DFT results

r²SCAN+rVV10 predicts that cubic Ag(110)/cubic BaZrO3(100), coincidence cell 2 (remark: this method failed a lab check: work of separation) has a work of separation of 1.07 J/m².
rVV10 predicts that PbZnTe2 in P3m1, #156 has a ΔH_f of -0.23 eV atom⁻¹.
DFT (r2SCAN) predicts that Y3Pt3In2Sn in Amm2, #38 has a minimum Pt–Sn interatomic distance of 2.75 Å, a minimum Pt–In interatomic distance of 2.79 Å and a minimum Y–Pt interatomic distance of 3.01 Å.
r²SCAN+U+rVV10 predicts that scacchite (manganese dichloride) in R-3m, #166 has a convex hull distance ΔE_hull of 0.0 meV atom⁻¹ and a crystal density of 3.05 g/cm3. Experimentally, it has a density of 2.93 g/cm³.
r²SCAN+U shifted to the HSE06 gap predicts that FeW(PO4)2 in P2_1/m, #11 has a calculated optical absorption onset relative to E_g of 1.89 eV, an absorption threshold for vertical transitions at α = 10 μm⁻¹ of 4.56 eV, an α_dir(589 nm) of 0.055 per μm and a limiting efficiency of a 0.5-micrometre-thick solar cell based on the direct absorption spectrum of 3.1 %.
r²SCAN+rVV10 gives ThNBr (thorium nitride bromide) in P4/nmm, #129 (absolute temperature 600 K) a median v_g of heat-carrying phonons along the direction of lowest κ of 1.1 km/s and a median phonon lifetime (heat-carrying modes, minimum-κ direction) of 5.3 ps.
DFT (r2SCAN) predicts that Cr3Mn in P4/mmm has a net spin moment of 0.21 μB per atom.
DFT (r2SCAN) gives a Cu2NiMn3O8(01-12) slab in R-3m, #166 (Cu-terminated, with Mn2O4 beneath, from the bulk band edges) a CBM depth below vacuum of 4.57 eV.
DFT (r2SCAN) predicts that Sr2Ga3Al4Si in P-4m2, #115 has an average imaginary part of the interband relative permittivity (800–2500 nm) of 19.
DFT (r2SCAN) predicts that Rh4Zn2SnSi in P4/mmm has a real permittivity ε′ at 633 nm of 0.81 and an imaginary part of the dielectric function at 633 nm of 15.
DFT (r2SCAN) predicts that K2Sn(BO3)2 in R-3m, #166 has a B 2p orbital occupancy per atom of 1.0, an occupied B 2p band center relative to the valence band maximum of -4.70 eV, an O 2p orbital occupancy per atom of 5.0 and an occupied O 2p band center relative to the valence band maximum of -2.98 eV.
DFT (r2SCAN) gives LiGaRh4O8 in F-43m, #216 a heat capacity per unit mass at constant volume and 298 K of 0.412 J/(g K).
DFT (r2SCAN) predicts that Cs3Ag2Cl2F5 in I4/mmm, #139 has an average on-site plus induced spin moment μ_s per Ag of 0.70 μB.
DFT (r2SCAN) predicts that Ti6Ni7Ga16 in Fm-3m, #225 has a g(E_F) of 0.30 per eV per atom.
AM05 predicts that NiIr2Si2 in P-3m1, #164 has a mean atomic volume of 13.3 Å³ per atom.
r²SCAN+rVV10 gives R-3m Sb(0001) on Fm-3m TiC(100) a work of separation of 0.593 J/m², a minimum interfacial distance of 2.30 Å and a contact potential difference (CPD) of -0.436 eV.
MACE-MPA-0 (machine-learned potential) predicts that TaSiC2 in Pmn2_1, #31 has a min. optical phonon freq. at Γ (imag. as negative) of 89.09 cm-1.
r²SCAN+U predicts that Ba2Cu2SbO6 in C2/m, #12 has a minimum Cu–O interatomic distance of 1.90 Å, a minimum Sb–O interatomic distance of 1.99 Å and a minimum Ba–O interatomic distance of 2.71 Å.
r²SCAN+rVV10 with HSE06 band edges predicts that rhombohedral Ge4As2Te7(0001) grown on hexagonal MoTe2(0001) has a valence-band edge of Ge4As2Te7 above that of MoTe2 of 0.751 eV.
hybrid DFT (HSE06) predicts that Si 2p3/2 in alpha-cristobalite silicon(IV) oxide in P4_12_12, #92 has an electron binding energy with the valence band edge E_v taken as zero of 99.10 eV.
hybrid DFT (HSE06) predicts that Pb4SeTe3 in P4/mmm, #123 (under biaxial strain of +1.5% in the (110) plane) has a calculated minimum direct band gap of 0.810 eV, a strain energy of 5.358 meV atom⁻¹ and a mean in-plane stress (negative in compression) of 1.643 GPa.
HSE06+BSE predicts that Rb2PtH4 in I4/mmm, #139 has a lowest dipole-allowed exciton energy of 2.308 eV.
DFT (r2SCAN) predicts that orthorhombic chromium monoboride (remark: without LO-TO splitting) has a maximum zone-center phonon frequency (no LO-TO splitting) of 836 cm-1.
HSE06+BSE predicts that NaAg2AlF6 in Fm-3m (at 1.5 GPa) has a lowest direct exciton binding energy of 2.092 eV and a RI at 589 nm (incl. excitons) of 1.583.
r²SCAN with HSE06 band edges predicts that F_O in YMo2SbO9 in C2/c, #15 (8f site at (0.08, 0.01, 0.9)) has an emission FWHM at 300 K for hole capture in charge state 0 of 0.65 eV.
r²SCAN+rVV10 predicts that melt-quenched amorphous SnZnSiInOx (Sn:Zn:Si:In = 53:22:15:10) (remark: a learned potential made the glass) has a mass per unit volume of 5.843 g/cm3, an E of 108.608 GPa, a ⟨CN_cation⟩ of 5.265, an avg. bond length of 2.011 Å and an E_form of -1.913 eV atom⁻¹.
r²SCAN+rVV10 shifted to the HSE06 gap gives Rb3NpCl7 in Cm, #8 a long-wavelength index of refraction of 1.67, an electronic contribution to the dielectric constant of 2.79, a n(589 nm) of 1.71, a zero-frequency electronic birefringence Δn(0) of 0.034, a birefringence at a wavelength of 589 nm of 0.049 and an Abbe number V_d of 21.
r²SCAN+U and HSE06 gives kieserite-type CoSeO4·H2O a strongest IR peak position of 3327 cm-1, an I_IR of the strongest band of 2622 km/mol, a total infrared absorption intensity of 6847 km/mol and a highest infrared-active longitudinal optical mode frequency of 3395 cm-1.
DFT (r2SCAN) predicts that Mg6Ir7Al16 in Fm-3m, #225 has an unscreened intraband plasma energy of 2.95 eV, a lowest volume plasmon energy E_p of 18.56 eV, a quasi-static Q_LSPR (−ε_1/ε_2) at 633 nm of 0.19, a solar absorptance at zero transmittance of 41 %, a visible light transmittance of a 10 nm film of 31 % and an average imaginary part of the interband relative permittivity (800–2500 nm) of 46.
DFT (r2SCAN) predicts that HfTaN in P4/nmm has a ħω_max of 73 meV.
DFT (PBEsol) gives the (01-12) surface of Hf2TaMn3 in P-3m1 (no spin) an electron work function of 4.48 eV.
DFT (r2SCAN) gives Sc6Pt5In in Cmmm, #65 a bulk elastic modulus of 130 GPa.